{"compound": "δ-Ga₂O₃", "method": "r2SCAN+SOC", "valence-band spin splitting [meV]": 0.00, "valence-band spin-splitting coefficient α [eV Å]": 0.00, "SOC-induced conduction-band spin splitting [meV]": 0.00, "spin-splitting strength α in the conduction band [eV Å]": 0.00}
{"compound": "NaCuZrSe₂S", "space_group": "No. 63", "method": "r2SCAN+SOC", "valence-band spin splitting [meV]": 0.00, "valence-band spin-splitting coefficient α [eV Å]": 0.00, "SOC-induced conduction-band spin splitting [meV]": 0.00, "spin-splitting strength α in the conduction band [eV Å]": 0.00}
{"compound": "RbBe2Br5", "space_group": "C2", "method": "r2SCAN+SOC", "valence-band spin splitting [meV]": 10, "valence-band spin-splitting coefficient α [eV Å]": 0.15, "SOC-induced conduction-band spin splitting [meV]": 0.00}
{"compound": "CsAuBr₆", "space_group": "No. 2", "method": "r2SCAN+SOC", "valence-band spin splitting [meV]": 0.00, "valence-band spin-splitting coefficient α [eV Å]": 0.00, "SOC-induced conduction-band spin splitting [meV]": 0.00, "spin-splitting strength α in the conduction band [eV Å]": 0.00}
{"compound": "PdP₂O₇", "space_group": "No. 14", "method": "r2SCAN+SOC", "valence-band spin splitting [meV]": 0.00, "valence-band spin-splitting coefficient α [eV Å]": 0.00, "SOC-induced conduction-band spin splitting [meV]": 0.00, "spin-splitting strength α in the conduction band [eV Å]": 0.00}
{"compound": "BaLaBS4", "space_group": "P21/m", "method": "r2SCAN+SOC", "valence-band spin splitting [meV]": 0.00, "valence-band spin-splitting coefficient α [eV Å]": 0.00, "SOC-induced conduction-band spin splitting [meV]": 0.00, "spin-splitting strength α in the conduction band [eV Å]": 0.00}
{"compound": "CaTe₂O₅", "space_group": "No. 14", "method": "r2SCAN+SOC", "valence-band spin splitting [meV]": 0.00, "valence-band spin-splitting coefficient α [eV Å]": 0.00, "SOC-induced conduction-band spin splitting [meV]": 0.00, "spin-splitting strength α in the conduction band [eV Å]": 0.00}
{"compound": "NaTl2GaF6", "space_group": "Fm-3m", "method": "r2SCAN+SOC", "valence-band spin splitting [meV]": 0.00, "valence-band spin-splitting coefficient α [eV Å]": 0.00, "SOC-induced conduction-band spin splitting [meV]": 0.00, "spin-splitting strength α in the conduction band [eV Å]": 0.00}
{"compound": "ScSe₂", "space_group": "No. 12", "method": "r2SCAN+SOC", "valence-band spin splitting [meV]": 0.00, "valence-band spin-splitting coefficient α [eV Å]": 0.00, "SOC-induced conduction-band spin splitting [meV]": 0.00, "spin-splitting strength α in the conduction band [eV Å]": 0.00}
{"compound": "TlPaSiO₅", "space_group": "No. 15", "method": "r2SCAN+SOC", "valence-band spin splitting [meV]": 0.00, "valence-band spin-splitting coefficient α [eV Å]": 0.00, "SOC-induced conduction-band spin splitting [meV]": 0.00, "spin-splitting strength α in the conduction band [eV Å]": 0.00}
{"compound": "Rb₃K₂AgF₆", "space_group": "No. 12", "method": "r2SCAN+SOC", "valence-band spin splitting [meV]": 0.00, "valence-band spin-splitting coefficient α [eV Å]": 0.00, "SOC-induced conduction-band spin splitting [meV]": 0.00, "spin-splitting strength α in the conduction band [eV Å]": 0.00}
{"compound": "baddeleyite-type TiO₂", "space_group": "No. 14", "method": "r2SCAN+SOC", "valence-band spin splitting [meV]": 0.00, "valence-band spin-splitting coefficient α [eV Å]": 0.00, "SOC-induced conduction-band spin splitting [meV]": 0.00, "spin-splitting strength α in the conduction band [eV Å]": 0.00}